We ran r2SCAN meta-GGA on N6 Ta5 [P6_3/mcm] (temp. 300 K) and found that its cubic forces at classical thermal displacements percent of harmonic is 12, its four phonon percent of heat carrying phonons scattering is 12 and its tunnelling percent of conductivity is 3.
When Mg3 Mn1 S4 [P2/c] (temp. 300 K) is calculated with r2SCAN meta-GGA, the cubic forces at classical thermal displacements percent of harmonic is 19 and the four phonon percent of heat carrying phonons scattering is 12.
We ran r2SCAN+U on NiZrTeO6 [P-31c] (at 600 K) and found that its cubic forces at classical thermal displacements percent of harmonic is 19, its four phonon percent of heat carrying phonons scattering is 13 and its tunnelling percent of conductivity is 20.
We ran r2SCAN meta-GGA on B4 O8 Te1 [C2/c] (temp. 300 K) and found that its cubic forces at classical thermal displacements percent of harmonic is 10, its four phonon percent of heat carrying phonons scattering is 5 and its tunnelling percent of conductivity is 5.
When Al1 H1 O4 Si1 [P2_1/c] (temp. 600 K) is calculated with r2SCAN meta-GGA, the cubic forces at classical thermal displacements percent of harmonic is 15, the four phonon percent of heat carrying phonons scattering is 15 and the tunnelling percent of conductivity is 20.
We ran r2SCAN+U on monoclinic Sr2CoWO6 (temp. 300 K) and found that its cubic forces at classical thermal displacements percent of harmonic is 15, its four phonon percent of heat carrying phonons scattering is 9 and its tunnelling percent of conductivity is 13.
When pyroxene SrCoGe2O6 (temp. 300 K) is calculated with r2SCAN+U, the cubic forces at classical thermal displacements percent of harmonic is 16, the four phonon percent of heat carrying phonons scattering is 4 and the tunnelling percent of conductivity is 8.
We ran r2SCAN+rVV10 on tellurantimony (Sb2Te3) (temp. 300 K) and found that its cubic forces at classical thermal displacements percent of harmonic is 21, its four phonon percent of heat carrying phonons scattering is 9 and its tunnelling percent of conductivity is 10.
We ran r2SCAN meta-GGA on Ca2 F2 S1 [P-3m1] (temp. 300 K) and found that its cubic forces at classical thermal displacements percent of harmonic is 19, its four phonon percent of heat carrying phonons scattering is 12 and its tunnelling percent of conductivity is 5.
When CoFeS2 [Aem2] (at 600 K) is calculated with r2SCAN+rVV10, the cubic forces at classical thermal displacements percent of harmonic is 29, the four phonon percent of heat carrying phonons scattering is 24 and the tunnelling percent of conductivity is 4.
We ran r2SCAN meta-GGA on Heusler Ru2TiSn (temp. 600 K) and found that its cubic forces at classical thermal displacements percent of harmonic is 17, its four phonon percent of heat carrying phonons scattering is 11 and its tunnelling percent of conductivity is 2.
When Bi2 Mn1 S4 [C2/m] (temp. 300 K) is calculated with r2SCAN meta-GGA, the cubic forces at classical thermal displacements percent of harmonic is 20, the four phonon percent of heat carrying phonons scattering is 11 and the tunnelling percent of conductivity is 21.
We ran r2SCAN+rVV10 on Au1 Ga1 Se2 [P4_2/m] (temp. 300 K) and found that its cubic forces at classical thermal displacements percent of harmonic is 21, its four phonon percent of heat carrying phonons scattering is 12 and its tunnelling percent of conductivity is 3.
We ran r2SCAN meta-GGA on Gd1 P1 S4 [I4_1/acd] (temp. 600 K) and found that its cubic forces at classical thermal displacements percent of harmonic is 23, its four phonon percent of heat carrying phonons scattering is 12 and its tunnelling percent of conductivity is 28.
We ran r2SCAN+rVV10 on AuInTe2 [I-42m] (at 300 K) and found that its cubic forces at classical thermal displacements percent of harmonic is 23, its four phonon percent of heat carrying phonons scattering is 16 and its tunnelling percent of conductivity is 6.
When As1 Er1 Te1 [Pnma] (temp. 600 K) is calculated with r2SCAN meta-GGA, the cubic forces at classical thermal displacements percent of harmonic is 22, the four phonon percent of heat carrying phonons scattering is 9 and the tunnelling percent of conductivity is 7.
We ran r2SCAN+rVV10 on Rb1 S2 Tm1 [R-3m] (temp. 600 K) and found that its cubic forces at classical thermal displacements percent of harmonic is 28, its four phonon percent of heat carrying phonons scattering is 19 and its tunnelling percent of conductivity is 5.
When F6 Ni1 Pb1 [R-3] (temp. 300 K) is calculated with r2SCAN+U, the cubic forces at classical thermal displacements percent of harmonic is 21, the four phonon percent of heat carrying phonons scattering is 11 and the tunnelling percent of conductivity is 5.
We ran r2SCAN+U on alpha-Ni2P2O7 [P21/c] (at 300 K) and found that its cubic forces at classical thermal displacements percent of harmonic is 13, its four phonon percent of heat carrying phonons scattering is 9 and its tunnelling percent of conductivity is 10.
We ran r2SCAN+U+rVV10 on TiCl3 [C2/c] (at 600 K) and found that its cubic forces at classical thermal displacements percent of harmonic is 28, its four phonon percent of heat carrying phonons scattering is 23 and its tunnelling percent of conductivity is 18.
We ran r2SCAN meta-GGA on Ca2 Lu1 Nb1 O6 [P2_1/c] (temp. 600 K) and found that its cubic forces at classical thermal displacements percent of harmonic is 22, its four phonon percent of heat carrying phonons scattering is 22 and its tunnelling percent of conductivity is 40.
We ran r2SCAN meta-GGA on Li2ZnSiO4 [Pmn21] (at 600 K) and found that its cubic forces at classical thermal displacements percent of harmonic is 23, its four phonon percent of heat carrying phonons scattering is 8 and its tunnelling percent of conductivity is 8.
When Rb1 Sm1 Te2 [R-3m] (temp. 300 K) is calculated with r2SCAN+rVV10, the cubic forces at classical thermal displacements percent of harmonic is 23, the four phonon percent of heat carrying phonons scattering is 12 and the tunnelling percent of conductivity is 3.
When Rb3 S4 Ta1 [Pnma] (temp. 300 K) is calculated with r2SCAN+rVV10, the cubic forces at classical thermal displacements percent of harmonic is 20, the four phonon percent of heat carrying phonons scattering is 25 and the tunnelling percent of conductivity is 49.